Calculated properties

Formula & Space group & Functional & Result \\
\hline
CdHg4Se5 & I-4 & DFT-LDA & unit cell volume (20 atoms) 549.3 Å³; volume per atom 27.47 Å³ \\
MoCr3 & Cmcm & DFT (r2SCAN) & cell volume 216.0 Å³; number of atoms in the cell 16 \\
tetragonal MgRh$_2$Al & P4/mmm & DFT (r2SCAN) & volume of the conventional unit cell 55.16 Å³; number of atoms in the cell 4 \\
Ag3Pt & Pm-3m & PET-MAD-S 1.6 (machine-learned potential) & cell volume 66.81 Å³; number of formula units Z 1; volume per atom 16.70 Å³ \\
Sr2InO4 & I4/mmm & SevenNet-0 (machine-learned potential) & unit cell volume 224.7 Å³; number of formula units Z 2 \\
orthorhombic Mg$_2$PtPd$_3$ & Cmmm & PET-OMat-S (machine-learned potential) & unit cell volume (Z = 2) 190.4 Å³ \\
monoclinic Lu$_2$Hf$_2$O$_7$ & C2/m & hybrid DFT (HSE06) & unit cell volume 346.7 Å³; number of formula units Z 2; volume per atom 15.76 Å³ \\
Pd3CuZn4 & P4/mmm & DFT (r2SCAN) & unit cell volume 109.1 Å³; number of formula units Z 1 \\
Ga2ZnSeSTe2 & #1 & MACE-MPA-0+D3(BJ) (machine-learned potential) & volume of the conventional unit cell 183.5 Å³; number of formula units Z 1 \\
RuPd3Ir2Si3 & Amm2 & BEEF-vdW & unit cell volume 260.9 Å³; number of atoms in the cell 18 \\
trigonal HfTi$_2$N$_3$ & P-3m1 & DFT (PBEsol) & unit cell volume 60.20 Å³; number of atoms in the cell 6 \\
orthorhombic LiGe$_2$N$_3$ & Cmc2$_1$ & DFT (r2SCAN) & volume of the unit cell 265.4 Å³; number of atoms in the cell 24 \\
monoclinic MgSiSe$_3$ & C2/c & SevenNet-l3i5 (machine-learned potential) & volume of the conventional unit cell (40 atoms) 977.6 Å³; volume per atom 24.44 Å³ \\
AuWSe3 & P21/m & r²SCAN+rVV10 & unit cell volume 463.2 Å³; number of atoms in the cell 20 \\
orthorhombic NaCu$_3$O$_2$ & Ibam & DFT (r2SCAN) & unit cell volume (24 atoms) 304.8 Å³ \\
tetragonal Nb$_5$GaSn$_2$ & I4/mcm & DFT (r2SCAN) & unit cell volume (32 atoms) 588.2 Å³ \\
triclinic NaAlSiO$_4$ & P1 & r²SCAN+rVV10 & cell volume V (Z = 6) 575.8 Å³ \\
monoclinic Na$_2$ZnSn$_2$S$_6$ & C2 & r²SCAN+rVV10 & unit cell volume 554.4 Å³; number of formula units Z 2 \\
tetragonal BaCu$_6$As$_2$ & P4/mmm & DFT (r2SCAN) & cell volume 152.2 Å³; number of formula units Z 1; volume per atom 16.91 Å³ \\
orthorhombic In$_2$GaN$_2$As & Imm2 & DFT (PBE) & cell volume 220.3 Å³; number of formula units Z 2 \\
YGa4AlP6 & P3m1 & DFT (PBEsol) & unit-cell volume (12 atoms) 259.7 Å³; volume per atom 21.64 Å³ \\
monoclinic AlTe & C2/m & DFT-LDA & cell volume (Z = 12) 719.9 Å³ \\
Li2In2SiS6 & Cc & DFT (PBEsol) & cell volume V (Z = 4) 952.1 Å³ \\
rhombohedral AgTaO$_3$ & R3c & r²SCAN+rVV10 & unit-cell volume (hexagonal axes) 360.0 Å³; number of formula units Z 6 \\